YMgAl2 (space group P4/mmm) was studied in r2SCAN, where its E_hull equals 79 meV per atom, its cohesive energy (E_coh) equals 3.61 eV/atom, its density of states at the Fermi level equals 0.28 per eV per atom, its bare electronic specific heat coefficient γ equals 2.64 mJ/(mol K²) and its theoretical density equals 3.33 g/cm³.

Within r2SCAN, ScCuZn3 (space group P21/m, monoclinic) is found to have an E_hull of 57 meV per atom, a cohesive energy (E_coh) of 2.72 eV/atom, a density of states at the Fermi level of 0.38 per eV per atom, a bare electronic specific heat coefficient γ of 4.45 mJ/(mol K²) and a theoretical density of 6.64 g/cm³.

SrRh3Si2 (space group P6/mmm, hexagonal) was studied in r2SCAN, where its E_hull equals 24 meV per atom, its cohesive energy (E_coh) equals 5.51 eV/atom, its density of states at the Fermi level equals 0.30 per eV per atom, its bare electronic specific heat coefficient γ equals 4.20 mJ/(mol K²) and its theoretical density equals 7.52 g/cm³.

Within r2SCAN, Y2CoRuGa (space group Imm2, orthorhombic) is found to have an E_hull of 50 meV per atom, a cohesive energy (E_coh) of 4.83 eV/atom, a density of states at the Fermi level of 0.64 per eV per atom, a bare electronic specific heat coefficient γ of 7.55 mJ/(mol K²) and a theoretical density of 6.95 g/cm³.

Cs2RbCu2Br6 (space group C2/m) was studied in r2SCAN+rVV10, where its E_hull equals 56 meV per atom, its cohesive energy (E_coh) equals 3.03 eV/atom, its density of states at the Fermi level equals 0.41 per eV per atom, its bare electronic specific heat coefficient γ equals 10.7 mJ/(mol K²) and its theoretical density equals 3.92 g/cm³.

MgFeO3 (space group Pnma) was studied in r2SCAN+U, where its E_hull equals 129 meV per atom, its density of states at the Fermi level equals 0.13 per eV per atom, its bare electronic specific heat coefficient γ equals 1.50 mJ/(mol K²) and its theoretical density equals 4.49 g/cm³.

When Mg2Si (cubic, Fm-3m) is measured, the density is 1.94 g/cm³ (298 K). Mg2Si (space group P4/nmm, tetragonal) was studied in r2SCAN, where its E_hull equals 128 meV per atom, its cohesive energy (E_coh) equals 2.77 eV/atom, its density of states at the Fermi level equals 0.28 per eV per atom, its bare electronic specific heat coefficient γ equals 1.95 mJ/(mol K²) and its theoretical density equals 2.13 g/cm³.

Sc2Zr4C3S3 (space group C2/c) was studied in r2SCAN, where its E_hull equals 17 meV per atom, its cohesive energy (E_coh) equals 6.76 eV/atom, its density of states at the Fermi level equals 0.37 per eV per atom, its bare electronic specific heat coefficient γ equals 10.6 mJ/(mol K²) and its theoretical density equals 5.27 g/cm³.

Within r2SCAN+rVV10, Cs3TlMg2Cl9 (space group P-3m1) is found to have an E_hull of 50 meV per atom, a cohesive energy (E_coh) of 3.40 eV/atom, a density of states at the Fermi level of 0.23 per eV per atom, a bare electronic specific heat coefficient γ of 8.2 mJ/(mol K²), a theoretical density of 3.85 g/cm³ and an energy of formation including the spin-orbit interaction of -2.053 eV/atom.

Within r2SCAN, Ca2Ag9Zn3 (space group C222, orthorhombic) is found to have an E_hull of 19 meV per atom, a cohesive energy (E_coh) of 2.62 eV/atom, a density of states at the Fermi level of 0.35 per eV per atom, a bare electronic specific heat coefficient γ of 11.5 mJ/(mol K²) and a theoretical density of 7.93 g/cm³.

Within r2SCAN, NiMn2Se4 (space group Fd-3m, cubic) is found to have an E_hull of 15 meV per atom, a cohesive energy (E_coh) of 3.69 eV/atom, a density of states at the Fermi level of 0.48 per eV per atom, a bare electronic specific heat coefficient γ of 7.91 mJ/(mol K²) and a theoretical density of 5.74 g/cm³.

Within r2SCAN, Mg2WCo5B2 (space group P4/mbm, tetragonal) is found to have an E_hull of 110 meV per atom, a cohesive energy (E_coh) of 4.81 eV/atom, a density of states at the Fermi level of 0.45 per eV per atom, a bare electronic specific heat coefficient γ of 10.7 mJ/(mol K²), a theoretical density of 8.25 g/cm³ and an energy of formation including the spin-orbit interaction of -0.064 eV/atom.